Zr₂ReOs (Fm3̄m), (311) facet | r²SCAN | E_surf 2.47 J/m2
NiCuSe₂S₂ (P2/m), (110) facet, 11.6-Å-thick slab | MACE-MPA-0 (machine-learned potential) | E_surf 0.20 J/m2
LiMgSb (F4̄3m), (331) facet | r²SCAN+rVV10 | E_surf 0.65 J/m2
Sc₂VN₃ (P3̄m1), (101̄0) facet, 13.3-Å-thick slab | PET-MAD-S 1.6 (machine-learned potential) | E_surf 2.68 J/m2
zinc-blende CdSe (F4̄3m), (110) facet, 4.4-Å-thick slab | r²SCAN | E_surf 0.31 J/m2
Ag₂LiCl₂Br (P3m1), (112̄0) facet, 3.8-Å-thick slab | PBEsol | E_surf 0.12 J/m2
Mn₂Sb (P4/nmm), (100) facet, 5.8-Å-thick slab | MACE-MPA-0 (machine-learned potential) (remark: not the ground state) | E_surf 1.09 J/m2
ZnAl₈As₉ (Imm2), (010) facet | r²SCAN | E_surf 0.82 J/m2
NbAlMo (P3m1), (112̄0) facet, 4.5-Å-thick slab | PET-MAD-S 1.6 (machine-learned potential) | E_surf 2.30 J/m2
Cu3Au-type Pt₃Zn, (221) facet | r²SCAN | E_surf 1.75 J/m2
Er₄Pt₃ (R3̄m), (0001) facet | r²SCAN | E_surf 0.97 J/m2
Pb₃Si₂C (I4̄m2), (100) facet, 6.2-Å-thick slab | LDA | E_surf 0.44 J/m2
NiCu₂ (Fm3̄m), (111) facet, 9.5-Å-thick slab | PBE | E_surf 1.03 J/m2
TiP (P6₃/mmc), (112̄0) facet, 3.5-Å-thick slab | LDA (remark: doubtful: it includes the strain energy of another functional's geometry) | E_surf 1.63 J/m2
La₂Pd₂Cd (P4/mbm), (211) facet | r²SCAN | E_surf 0.95 J/m2
zinc-blende ZnS, (110) facet, 9.6-Å-thick slab | PBE | E_surf 0.42 J/m2
CaCd₂P₂ (P3̄m1), (112̄0) facet, 8.5-Å-thick slab | r²SCAN | E_surf 0.84 J/m2
Hf₂N (P3̄m1), (011̄2) facet | r²SCAN | E_surf 2.22 J/m2
LaPt2Si2 (P4/nmm), (110) surface, 4.3 Å film | PBEsol | E_surf 1.47 J/m2
TiSi2N4 (P63/mmc), (0001) surface | r²SCAN+rVV10 | E_surf 0.22 J/m2
ScReSi (P6̄2m), (112̄1) facet | r²SCAN | E_surf 2.14 J/m2
CoCu (C2/m), (100) facet, 14.4-Å-thick slab | MACE-MPA-0 (machine-learned potential) | E_surf 1.57 J/m2
epsilon-TaN (P6̄2m), (101̄0) facet, 15.0-Å-thick slab | PBE (remark: doubtful: it includes the strain energy of another functional's geometry) | E_surf 3.45 J/m2
Heusler Co₂ZrSn, (111) facet | PBE | E_surf 1.93 J/m2
La3Si2 (P4/mbm), (100) surface | PBE | E_surf 0.90 J/m2
CsTh₂N₃ (P3̄m1), (0001) facet | r²SCAN+rVV10 | E_surf 0.52 J/m2
fcc Co, (111) facet, 22.1-Å-thick slab | PET-OMat-S (machine-learned potential) | E_surf 2.06 J/m2 [experiment: Co (Fm-3m): mean surface energy 1.95 J/m² (solid-vapour, near melting point)]
CuScS₂ (P3m1), (011̄2) facet | r²SCAN+rVV10 | E_surf 0.72 J/m2
Al₂PSb (R3m), (112̄0) facet, 14.4-Å-thick slab | PBE (remark: doubtful: it includes the strain energy of another functional's geometry) | E_surf 0.56 J/m2
In₃SnBr₅ (P1̄), (001) facet | r²SCAN+rVV10 | E_surf 0.16 J/m2
strontiofluorite (SrF₂), (111) facet | r²SCAN | E_surf 0.44 J/m2 [experiment: surface energy 0.356 J/m² (single crystal, (111) face, cleavage)]
Mn₃Pt (P6₃/mmc), (0001) facet, 8.0-Å-thick slab | PBEsol (remark: doubtful) | E_surf 2.87 J/m2